Calculated properties

r²SCAN gives monoclinic FeAuSi₂ (P2/c, #13) a total spin moment per formula unit of 0.00 μB.

GGA-PBEsol gives cubic CaLaFeTiO₆ (F4̄3m, #216) (remark: another spin order may be lower) a total spin moment per formula unit of 1.0 μB.

r²SCAN+U gives tetragonal CuPdO₂ (P4₂/mmc, #131) a total spin moment per formula unit of 0.00 μB.

r²SCANh gives monoclinic Ti₄Ta₂O₁₃ (C2/c, #15) a total spin moment per formula unit of 0.00 μB.

r²SCAN+U gives triclinic NiVF₈ (P1̄, #2) (remark: the magnetic order is undecided) a total spin moment per formula unit of 1.0 μB.

r²SCAN predicts that monoclinic Y₂Ta₃Ge₄ (P2₁/c, #14) has a total spin moment per formula unit of 0.00 μB.

r²SCAN+U gives cubic LiIn₂CrCl₆ (Fm3̄m, #225) a total spin moment per formula unit of 0.00 μB.

r²SCAN predicts that monoclinic Ca₂Cu(AsO₄)₂·2H₂O (P2₁/c, #14) (remark: the magnetic order is undecided) has a total spin moment per formula unit of 1.00 μB.

r²SCAN+U predicts that orthorhombic AgNiAuO₄ (Imma, #74) has a total spin moment per formula unit of 1.70 μB.

LDA+U gives rhombohedral SrPuO₄ (R3̄m, #166) (remark: another spin order may be lower) a total spin moment per formula unit of 2.00 μB.

r²SCAN+U predicts that BeNiO2 (Fdd2) has a total spin moment per formula unit of 2.0 μB.

GGA-PBEsol gives orthorhombic MnFeCoNi (Pmmm, #47) a total spin moment per formula unit of 0.00 μB.